DFT results

| Formula | Space group | Method | Result |
|---|---|---|---|
| B2FeRe | Amm2, No. 38 | DFT-HSE06 | magnetic moment per atom 0.8 Bohr magnetons per atom |
| NbCr2 on α-Ga2O3(0001) | - | DFT-r2SCAN | interface energy -1.61 J/m² |